Calculated properties

Zr₆N [P-31m, trigonal]
functional: SevenNet-0 (machine-learned potential)
elastic constant C44: 16.49 GPa
Hill-averaged Poisson ratio: 0.420
polycrystalline longitudinal elastic wave velocity vl: 4.062 km s⁻¹
transverse elastic wave velocity in the polycrystal: 1.509 km s⁻¹
Debye temperature (elastic): 184.1 K

ordered Sn₀.₅Ge₀.₅Pb₂ [P3m1, trigonal]
functional: PET-OMAD-S (machine-learned potential)
elastic constant C44: 10.25 GPa
Hill-averaged Poisson ratio: 0.358
polycrystalline longitudinal elastic wave velocity vl: 2.449 km s⁻¹
transverse elastic wave velocity in the polycrystal: 1.150 km s⁻¹
Debye temperature (elastic): 115.8 K

Hg2Cd3S3Se2 [R3m]
functional: PET-OMat-S (machine-learned potential)
elastic constant C44: 14.02 GPa
Hill-averaged Poisson ratio: 0.346
polycrystalline longitudinal elastic wave velocity vl: 3.428 km s⁻¹
transverse elastic wave velocity in the polycrystal: 1.662 km s⁻¹
Debye temperature (elastic): 183.2 K

In5N3As2 [I4/mmm]
functional: PET-OMAD-S (machine-learned potential)
elastic constant C44: 19.95 GPa
Hill-averaged Poisson ratio: 0.355
polycrystalline longitudinal elastic wave velocity vl: 4.049 km s⁻¹
transverse elastic wave velocity in the polycrystal: 1.918 km s⁻¹
Debye temperature (elastic): 247.4 K